Simulation summary

hexagonal InN (11$\bar{2}$0) on top of cubic BP (111)A, fit 2 / r2SCAN+rVV10 with HSE06 band edges / E$_{v}$(InN) - E$_{v}$(BP) -0.588 eV / E$_{c}$(InN) - E$_{c}$(BP) -1.85 eV